Calculated properties

Compound & Symmetry & Theory & Mean Bader basin volume (Fe) [Å³] & Mean Bader basin volume (Ir) [Å³] & Mean Bader basin volume (P) [Å³] \\
\hline
orthorhombic Fe$_{3}$IrP$_{2}$ & Pmc2$_{1}$ & DFT-r2SCAN & 9.5 & 15.7 & 12.4 \\